Computed values

In on Hf's site in monoclinic HfO2 (space group P21/c) was studied in HSE06 (remark: the host may rearrange around In_Hf(+1)), where its (+1/0) thermodynamic transition level above the valence band edge equals 0.35 eV and its donor ionization energy (+1/0) equals 5.34 eV.